First-principles data

* double perovskite Ca3ReO6: r2SCAN average net Bader charge per Ca atom 1.59 e, average net Bader charge per Re atom 2.86 e, average net Bader charge per O atom -1.27 e
* Sr3RhIn3Sn2 (P-62m, no. 189): r2SCAN interband ε2 at 3 eV 11, interband ε2 at 5 eV 5.6
* Cd2PtAg (P4/mmm, no. 123): SCAN+rVV10 (remark: doubtful) mean magnitude of the group velocity on the Fermi surface 11.10 10⁵ m/s
* Rh2MnSi (P4/mmm, no. 123): r2SCAN DOS at EF 0.34 per eV per atom
* lutetium stannate (Fd-3m, no. 227): r2SCAN volume 12.4 Å³/atom
* platinum monosulfide (P42/m, no. 84): r2SCAN maximum directional lattice thermal conductivity at room temperature from the Boltzmann transport equation with r2SCAN 33.16 W/m·K
* Rh2TiSn (I4/mmm, no. 139): HSEsol lattice parameter a 4.071 Å, lattice parameter c 7.224 Å
* Ba2HfO4 (I4/mmm), holes: r2SCAN with spin–orbit coupling peak relaxation-time-normalized power factor at room temperature 22 ×10¹⁰ W/(m K² s), peak relaxation-time-normalized power factor at 600 K 40 ×10¹⁰ W/(m K² s), peak relaxation-time-normalized power factor at 900 K 46 ×10¹⁰ W/(m K² s)
* K4PdP2S8 (P-1): r2SCAN+rVV10 electron effective mass 2.90 m0
* smithsonite (ZnCO3) (R-3c), F on O's site: DD-RSH-CAM ε(+/0) − Ev 5.71 eV, Ec − ε(+/0) 2.49 eV, ε(0/-) − Ev 5.90 eV, Ec − ε(0/-) 2.30 eV
* KAsS2 (Cc): r2SCAN high-frequency dielectric constant ε∞ (r2SCAN) 4.36
* ZrTiFe2Ir2Ga2 (P-4m2, no. 115): PBEsol+DMFT max. long-lived d moment (PM state) 0.183 μ_B, maximum instantaneous local moment of a d shell 1.702 μ_B, effective mass enhancement 1.451